{"formula": "BiNiO₃", "sg": "R3̄c", "xc": "r2SCAN meta-GGA", "volume of the unit cell (hexagonal axes, 30 atoms) [Å³]": 329.3}
{"formula": "CdSn₃O₄", "sg": "Pmm2", "xc": "rVV10", "volume of the unit cell [Å³]": 146.0, "number of atoms in the cell": 8}
{"formula": "LuN", "sg": "Fm3̄m", "xc": "DFT-LDA", "volume of the unit cell [Å³]": 101.2, "number of atoms in the cell": 8}
{"formula": "Zr₄ZnSnC₂", "sg": "P6̄m2", "xc": "MACE-MPA-0 (machine-learned potential)", "volume of the unit cell (Z = 1) [Å³]": 140.5}
{"formula": "Mg₄Sc₄ZnCu", "sg": "Cmmm", "xc": "GGA-PBEsol", "volume of the unit cell (20 atoms) [Å³]": 411.9}
{"formula": "Pb₃Ti₂O₇", "sg": "Pmm2", "xc": "r2SCAN+rVV10", "volume of the unit cell (24 atoms) [Å³]": 335.0}
{"formula": "HfTiGe₂C₄", "sg": "P3m1", "xc": "MS0", "volume of the unit cell [Å³]": 106.3, "number of formula units Z": 1}
{"formula": "CrPS₄", "sg": "C2/m", "xc": "rev-vdW-DF2", "volume of the unit cell (24 atoms) [Å³]": 477.0, "volume per atom [Å³]": 19.88}
{"formula": "MnCoZn₁₂", "sg": "Cmmm", "xc": "GGA-PBE", "volume of the unit cell (Z = 2) [Å³]": 422.2, "volume per atom [Å³]": 15.08}
{"formula": "SrRuO₃", "sg": "Imma", "xc": "MACE-MPA-0 (machine-learned potential)", "volume of the unit cell [Å³]": 251.1, "number of atoms in the cell": 20}
{"formula": "Ti₃Ir", "sg": "Fm3̄m", "xc": "GGA-PBEsol", "volume of the unit cell (Z = 4) [Å³]": 239.8}
{"formula": "MoRu", "sg": "P6̄m2", "xc": "vdW-DF-cx", "volume of the unit cell [Å³]": 28.69, "number of formula units Z": 1}
{"formula": "ordered Hg₀.₂Cd₀.₈S₀.₆Se₀.₄", "sg": "R3m", "xc": "MACE-MPA-0 (machine-learned potential)", "volume of the unit cell (hexagonal axes, 30 atoms) [Å³]": 840.0}
{"formula": "FeAs3O7", "sg": "C2221", "xc": "r2SCAN meta-GGA", "remark": "not the ground state; doubtful: it relaxed to a cell whose proportions differ from the given one's by over 8%", "volume of the unit cell [Å³]": 520.2, "number of formula units Z": 4}
{"formula": "In4P3As", "sg": "P3m1", "xc": "GGA-PBEsol", "volume of the unit cell [Å³]": 208.4, "number of atoms in the cell": 8}
{"formula": "In₂GaN₂As", "sg": "Imm2", "xc": "GGA-PBEsol", "volume of the unit cell [Å³]": 210.2, "number of formula units Z": 2, "volume per atom [Å³]": 17.51}